DFT results

formula	symmetry	theory	result
La3SrSbSe4	#129	DFT (r2SCAN)	unit cell volume (Z = 2) 530.1 Å³
HfH2Te	R-3m	r2SCAN+rVV10	unit cell volume (hexagonal axes, 24 atoms) 350.4 Å³
GaIn3P4	#215	SevenNet-l3i5 (machine-learned potential)	unit cell volume 199.6 Å³; number of formula units Z 1
TaNbB2	#26	PET-OMat-S (machine-learned potential)	unit cell volume 91.73 Å³; number of atoms in the cell 8
GaP	-	revPBE	unit cell volume 173.5 Å³; number of atoms in the cell 8; volume per atom 21.68 Å³
Ga2Mn6BaK3As8	#164	DFT (r2SCAN)	unit cell volume (Z = 1) 485.6 Å³
Ga4PtPd3La3	#44	DFT (PBEsol)	unit cell volume (Z = 2) 457.0 Å³
Hg3AsClI2	#6	PBEsol+SOC	unit cell volume (Z = 1) 226.4 Å³; volume per atom 32.34 Å³
Hf3NbC2N2	Pmm2	optB88-vdW	unit cell volume 95.42 Å³; number of atoms in the cell 8
Fe5W2SiB2	#127	DFT (r2SCAN)	unit cell volume (Z = 2) 205.6 Å³
SnPtLa	#187	DFT (LDA)	unit cell volume (Z = 1) 70.54 Å³
Co2Fe2SiGe	#31	PET-OMat-S (machine-learned potential)	unit cell volume 136.8 Å³; number of formula units Z 2
InSc3N4	#221	PET-OMAD-S (machine-learned potential)	unit cell volume 92.24 Å³; number of atoms in the cell 8; volume per atom 11.53 Å³
AgCs2SbBr6 double perovskite	#225	r2SCAN+rVV10	unit cell volume 1380 Å³; number of formula units Z 4
Hg2STe	#160	PET-MAD-S 1.6 (machine-learned potential)	unit cell volume (hexagonal axes) 368.3 Å³; number of formula units Z 3
CCl3F3Si	#12	optB88-vdW	unit cell volume (32 atoms) 616.6 Å³
Al3GaS4I4	Cm	BEEF-vdW	unit cell volume 785.7 Å³; number of atoms in the cell 24
MoHfSi	#62	DFT (PBEsol)	unit cell volume (Z = 4) 194.7 Å³
RbKWO4	Cmcm	DFT (r2SCAN)	unit cell volume (Z = 4) 573.4 Å³
Hg3ZnMg2Se3Te3	#8	DFT (r2SCAN)	unit cell volume (Z = 2) 726.1 Å³; volume per atom 30.25 Å³
Dy5As4S	#87	DFT (r2SCAN)	unit cell volume (Z = 2) 474.6 Å³; volume per atom 23.73 Å³
SmCo3P2	Pmmn	DFT (r2SCAN)	unit cell volume (36 atoms) 479.9 Å³; volume per atom 13.33 Å³
In12Ga11Si2P23	P3m1	r2SCANh	unit cell volume 1098 Å³; number of formula units Z 1
Heusler SnTiNi2	-	vdW-DF3-opt2	unit cell volume 224.3 Å³; number of atoms in the cell 16
Mg2SeTe	R-3m	DFT (PBEsol)	unit cell volume (hexagonal axes, 12 atoms) 275.3 Å³
ZnCdNCl	#62	DFT (r2SCAN)	unit cell volume (Z = 4) 320.5 Å³
HgLi2SiSe2Te2	#42	DFT (PBEsol)	unit cell volume 847.4 Å³; number of atoms in the cell 32; volume per atom 26.48 Å³
Mo2NbCsS6	#25	r2SCAN+rVV10	unit cell volume (Z = 8) 1938 Å³; volume per atom 24.23 Å³
GaZnPS	#25	r2SCAN+rVV10	unit cell volume (4 atoms) 79.44 Å³
WNb2Zr3N6	#65	DFT (PBEsol)	unit cell volume (24 atoms) 264.6 Å³; volume per atom 11.02 Å³
ZrTe3Se	#40	DFT (PBEsol)	unit cell volume (Z = 4) 569.6 Å³
Zn3AuCdRh	#139	DFT (PBEsol)	unit cell volume 361.9 Å³; number of atoms in the cell 24; volume per atom 15.08 Å³